First-principles data

Q: What does r2SCAN give for ZnCN2 in R-3m?
A: The r2SCAN-calculated ε_inf is 4.51.

Task: estimate the rVV10 result for cubic perovskite thallium manganese trichloride in Pm-3m (remark: in its own antiferromagnetic order).
Answer: magnetic moment 0.00 μ_B/atom

Task: estimate the r2SCAN result for CaNiCu in Cm.
Answer: ⟨V_Bader⟩(Ca) 14.4 Å³, ⟨V_Bader⟩(Ni) 20.2 Å³ and ⟨V_Bader⟩(Cu) 20.0 Å³

Q: What does r2SCAN give for SrCa3Au in P2_1/m?
A: The bare plasma frequency ω_pl is 2.68 eV, the RMS Fermi velocity is 3.76 ×10⁵ m/s, the figure of merit ρ_0λ is 27.3 ×10⁻¹⁶ Ω m², the minimum plasma frequency is 2.35 eV, the ħω_p (max) is 2.89 eV and the ρλ along the most favorable axis is 23.8 ×10⁻¹⁶ Ω m².